At the r2SCAN+rVV10 level, RbLuS$_{2}$(10-14) covered by ZnSe(110) shows a work of separation of 0.526 J/m², a shortest distance across of 2.37 Å and an interface dipole of 1.23 eV. At the HSE06+SOC level, hole carriers in LaAgTeS (R-3m) shows a highest power factor over relaxation time (300 K) of 4.1 ×10¹⁰ W/(m K² s), a highest power factor over relaxation time (600 K) of 9.5 ×10¹⁰ W/(m K² s) and a highest power factor over relaxation time (900 K) of 20 ×10¹⁰ W/(m K² s). According to r2SCAN with HSE06 band edges, As-site O (OAs) in ordered Mg$_{0.5}$Cd$_{0.5}$SiAs$_{2}$ (I-4) (defect formation energy minimized over growth conditions) has a formation energy with Fermi level in mid gap of 2.64 eV. At the r2SCAN level, Ni$_{2}$Pt$_{3}$Ag (P4/mmm) shows a sizes of spin moments (with spin-orbit coupling, Ni) of 1.02 μB and a net spin moment (with spin-orbit coupling) of 2.84 μB per formula unit. According to r2SCAN+U, perovskite EuFeO$_{3}$ has an electron effective mass of 9.80 m_e. According to r2SCAN+rVV10 and r2SCAN, Cs$_{2}$PdH$_{4}$ (P4$_{2}$/mnm) has an electron Frohlich coupling of 5.59 and a mean longitudinal polar phonon of 21 meV. According to r2SCAN, K$_{3}$(HF)$_{2}$(HSO$_{4}$)(SO$_{4}$) (C2) has an energy above hull of 0.0 meV/atom, a cohesive energy of 4.06 eV/atom and a density of 2.39 g/cm³. At the HSE06 level, TlPbVBr6 (P312) shows a computed least direct gap of 2.11 eV and a computed band gap with spin-orbit coupling of 1.98 eV.